Simulation summary

[HSE] Cs3Ge3As [R3m]: unit cell volume (hexagonal axes, 21 atoms) = 895.4 Å³
[r2SCANh] SiP2O7 [Pa-3]: unit cell volume (40 atoms) = 446.8 Å³
[PET-MAD-S 1.6 (machine-learned potential)] Au2CdSiTe4 [I-42m]: unit cell volume = 493.0 Å³, number of atoms in the cell = 16, volume per atom = 30.81 Å³
[r²SCAN] Ba2NiRhIn6 [R-3m]: unit cell volume (hexagonal axes) = 803.1 Å³, number of atoms in the cell = 30
[GGA-PBEsol] CuGe2As3 [Cc]: unit cell volume (24 atoms) = 523.7 Å³
[r2SCAN+SOC] AgTlGeH6 [P312]: unit cell volume (Z = 1) = 113.1 Å³
[r2SCAN+D4] Ga3AlTeSe3 [P3m1]: unit cell volume = 210.0 Å³, number of formula units Z = 1, volume per atom = 26.25 Å³
[GGA-PBE] CrIrO4 [P-421m]: unit cell volume = 123.4 Å³, number of atoms in the cell = 12
[r²SCAN] Ti13Fe2 [P-1]: unit cell volume = 244.9 Å³, number of atoms in the cell = 15, volume per atom = 16.33 Å³
[GGA-PBEsol] B20 CoSi [P213]: unit cell volume = 84.43 Å³, number of formula units Z = 4
[EAM (force field)] Ni7PtAl4 [Pm] (remark: doubtful: it relaxed to a cell whose proportions differ from the given one's by over 8%): unit cell volume = 154.2 Å³, number of formula units Z = 1, volume per atom = 12.85 Å³
[HSE] CuNb2O6 [P-1] (remark: not the ground state): unit cell volume = 112.3 Å³, number of formula units Z = 1
[r2SCAN+rVV10] Cd14TiSe16 [Pma2]: unit cell volume (Z = 2) = 1754 Å³, volume per atom = 28.29 Å³
[LDA] Mg4LaZn3 [P4/mmm]: unit cell volume = 168.9 Å³, number of atoms in the cell = 8, volume per atom = 21.11 Å³
[r2SCANh] InB15As8P8 [C2]: unit cell volume (64 atoms) = 851.2 Å³, volume per atom = 13.30 Å³
[GGA-PBEsol] Nb3Mo2Cu [P4/mmm]: unit cell volume = 94.65 Å³, number of atoms in the cell = 6